DFT results

According to DFT-r2SCAN, Eu1 Tl2 in P6_3/mmc (remark: without LO-TO splitting) has a highest zone-center phonon of 111 cm-1.

At the DFT-HSE06 level, Al4RhNi in I422 (remark: without LO-TO splitting) shows a highest zone-center phonon of 379 cm-1.

According to r2SCAN+rVV10, Ag2 Ba1 S2 Se2 Sn1 in C2 (remark: without LO-TO splitting) has a highest zone-center phonon of 346 cm-1.

At the PET-OMat-S (machine-learned potential) level, Mn1 Rh4 Ti5 in P4/mmm (remark: without LO-TO splitting) shows a highest zone-center phonon of 327 cm-1.

At the DFT-r2SCAN level, MnAlCr4S8 in F-43m (remark: without LO-TO splitting) shows a highest zone-center phonon of 389 cm-1.

According to PET-OMat-S (machine-learned potential), Cu1 Pd6 Pt1 in P4/mmm (remark: without LO-TO splitting) has a highest zone-center phonon of 214 cm-1.

According to r2SCAN+rVV10, W2SeS2Te in Cm (+1% uniaxial strain along [001]) (remark: without LO-TO splitting) has a highest zone-center phonon of 415 cm-1.

At the DFT-r2SCAN level, Ba2 In1 O6 Ru1 in Fm-3m (remark: without LO-TO splitting) shows a highest zone-center phonon of 761 cm-1.

According to r2SCAN+U, Ba6 Mn5 O16 in Cmce (remark: without LO-TO splitting) has a highest zone-center phonon of 748 cm-1.

At the DFT-PBEsol level, ordered Mg0.25Cd0.25Zn0.5Te in Amm2 (remark: without LO-TO splitting) shows a highest zone-center phonon of 264 cm-1.

According to DFT-PBEsol, Cu1 Rb1 Te3 in C2/c (remark: without LO-TO splitting) has a highest zone-center phonon of 189 cm-1.

At the r2SCAN+U level, Bi2 Cr1 In1 O6 in P2_1/c (remark: without LO-TO splitting) shows a highest zone-center phonon of 613 cm-1.

At the DFT-HSE06 level, Ir1 P2 Y1 in I-4m2 (remark: without LO-TO splitting) shows a highest zone-center phonon of 389 cm-1.

According to DFT-PBEsol, ordered Ba0.5Sr0.5Te in R-3m (remark: without LO-TO splitting) has a highest zone-center phonon of 134 cm-1.

According to DFT-PBEsol, Ru1 V2 in I4/mmm (remark: without LO-TO splitting) has a highest zone-center phonon of 358 cm-1.

At the r2SCAN+D3(BJ) level, Mo1 Se3 Te1 V1 in P3m1 (using the TaMoSe3Te cell parameters) (remark: without LO-TO splitting) shows a highest zone-center phonon of 335 cm-1.

According to WC, Mg2ScSn in P4/mmm (+2.4% biaxial strain in the (001) plane, other dimensions held) (remark: without LO-TO splitting) has a highest zone-center phonon of 259 cm-1.

According to r2SCAN+U, Fe3 Na6 O16 P4 in I-43d (remark: without LO-TO splitting) has a highest zone-center phonon of 1124 cm-1.

At the DFT-PBEsol level, Al1 Mg4 Pd1 in I422 (remark: without LO-TO splitting) shows a highest zone-center phonon of 331 cm-1.

At the DFT-r2SCAN level, Dy1 O1 P1 Zn1 in R-3m (remark: without LO-TO splitting) shows a highest zone-center phonon of 472 cm-1.

At the DFT-r2SCAN level, Rb2HPO4·2H2O in P2_1/c (remark: without LO-TO splitting) shows a highest zone-center phonon of 3406 cm-1.

At the DFT-r2SCAN level, Cu1 F6 K2 Na1 in Fm-3m (remark: without LO-TO splitting) shows a highest zone-center phonon of 531 cm-1.

At the optB88-vdW level, Au1 Ba2 Cu1 in R3m (+2.4% [1-100] uniaxial strain) (remark: without LO-TO splitting) shows a highest zone-center phonon of 131 cm-1.

At the PET-OMat-S (machine-learned potential) level, Ga9 Mo2 Ti1 in Fmmm (remark: without LO-TO splitting) shows a highest zone-center phonon of 255 cm-1.